Calculated properties

compound  space group  system  theory  remark  result
Sc4IrPd3  P4/mmm, #123  -  r2SCAN  -  calculated band gap Eg 0.00 eV
cubic CdO(100)/tetragonal SnO(001)  -  -  r²SCAN+rVV10  -  interfacial work of separation 0.50 J/m²; shortest distance across the interface 3.13 Å; interface dipole potential step ΔV 0.37 eV
Np2SnCl8  C2/m  -  r²SCAN+rVV10  -  conduction-band mass along the layers 6.1 m0; electron density-of-states effective mass 5.3 m0; Nc at 300 K 3.1e+20 per cm³; spacing of the two lowest conduction bands in the spin channel of the CBM 0.01 eV; spin splitting between the conduction band edges 0.32 eV; hole effective mass mh* 8.8 m0
Y2NiSi2  C2/m, #12  -  r2SCAN  -  second-order elastic constant C11 176 GPa; second-order elastic constant C12 66.8 GPa; second-order elastic constant C13 49.4 GPa; second-order elastic constant C22 204 GPa; second-order elastic constant C23 64.1 GPa; second-order elastic constant C33 195 GPa
CaGeO3  P-1, #2  O self-interstitial, in the growth that favours it most  r²SCAN with HSE06 band edges  -  E_form (EF at midgap) 2.33 eV
Ce2AsON  P3m1  -  r2SCAN  -  magnitude of the O quadrupole coupling constant 0.557 MHz; highest ν_NQR(O) 0.167 MHz; Vzz at the N nucleus -0.70 ×10²¹ V/m²; EFG asymmetry (N) 0.00; magnitude of the N quadrupole coupling constant 0.348 MHz; highest ν_NQR(N) 0.261 MHz
AlB12C2  Cm, #8  at 300 K  r2SCAN  -  median mean free path of heat carriers 220 nm; v_median of heat-carrying phonons 8.3 km s⁻¹; median lifetime of heat-carrying phonons 26 ps
LaZrSb  I4/mmm  -  r²SCAN+rVV10  -  mean atomic volume 27.9 A^3/atom
IrSbS  Pbca  -  r2SCAN  -  electron density-of-states effective mass 1.9 m0; Nc at 300 K 6.6e+19 per cm³; energy difference between the first and second conduction bands 0.00 eV; hole effective mass mh* 0.99 m0; density-of-states mass md* for holes 1.0 m0; valence band effective density of states Nv at 300 K 2.7e+19 per cm³
LiPmTe2  P3m1  temperature: 300  r2SCAN  -  c-axis κ_lat at 300 K from first-principles Boltzmann transport (r²SCAN) 2.56 W/(m·K)
GeNb2Te4  P2_1/c, #14  -  r²SCAN+rVV10  -  area-normalized exfoliation energy 20.4 meV Å⁻²; layer exfoliation energy (ΔE_exf) 75 meV per atom; monolayer IP 4.84 eV
Rb2CuP  Cmcm  -  PET-OMAD-S (machine-learned potential)  -  maximum zone-centre vibrational frequency of the computational cell 342.8 cm⁻¹
WV3S8  P-6m2, #187  on the lattice of WMo3S8  HSE06+D3(BJ)  -  net magnetization 0.25 μB per atom
anatase-type ZrO2  -  -  r²SCAN+D3(BJ)  -  ΔE (vs. Pnma phase) 0.18 meV per atom
Ba2La3Si3O12F  P6_3/m, #176  -  r2SCAN  -  Fröhlich polaron constant α of conduction electrons 14.5; Fröhlich electron-phonon coupling parameter for holes 7.90; average ħω_LO 54 meV
CaSiN2  Pbca, #61  N self-interstitial, in the growth that favours it most  r²SCAN with HSE06 band edges  further charges may be stable  formation energy (charge -3, Fermi level at VBM) 12.44 eV
Ba5CaAu3  P2/m, #10  -  r2SCAN  -  bare plasma frequency ωpl 1.87 eV; vF,rms 2.86 ×10⁵ m/s; interconnect figure of merit ρλ 43.3 ×10⁻¹⁶ Ω m²; ħω_p,min 1.50 eV; maximum plasma frequency 2.10 eV; product of resistivity and electron mean free path along the most favourable axis 36.0 ×10⁻¹⁶ Ω m²
YGa6  P4/nbm, #125  -  r2SCAN  -  Im ε_inter at ħω = 3 eV 29; Im ε_inter at ħω = 5 eV 6.2
TlInPo2  I4/mcm, #140  -  r²SCAN+rVV10  -  mean atomic volume 34.5 A^3/atom
Mg3PI3  Pm  -  PBEsol  -  ε(0) 7.2
W7MoSe16  P-6m2, #187  -  r²SCAN+rVV10 and r²SCAN  -  second-order elastic constant C11 201 GPa; second-order elastic constant C12 42.8 GPa; second-order elastic constant C13 11.0 GPa; second-order elastic constant C33 48.3 GPa; second-order elastic constant C44 16.1 GPa
MgAl2SiN4  I-42m, #121  -  Boltzmann equation in r²SCAN+rVV10  -  Wigner coherence term as a fraction of the total lattice thermal conductivity at 300 K (r2SCAN, Boltzmann transport) 0.16 %; ratio of maximum to minimum directional lattice thermal conductivity at 300 K from the Boltzmann transport equation with the r2SCAN functional 1.06; 300 K lattice thermal conductivity (LTC) in the lowest-κ direction from r2SCAN Boltzmann transport calculations 120.78 W/(m·K); mean relative phonon linewidth at 300 K (BTE, r2SCAN) 0.22 %; average lattice thermal conductivity at 300 K from the Boltzmann transport equation with r2SCAN 125.47 W/(m·K)
C14H12MnNO3  P-1, #2  -  r²SCAN+rVV10  -  me* at 2° from a 11 m0; conduction-band effective mass at 10° to the b direction 27 m0
Y6Pt13Al4  Im-3m  (110) surface, ending in 2 Al over Pt and, on the other side, ending in Pt over 4 Pt  r2SCAN  -  avg. surface energy γs 1.73 J/m²; mean direction-averaged surface stress (tensile positive) 1.1 N/m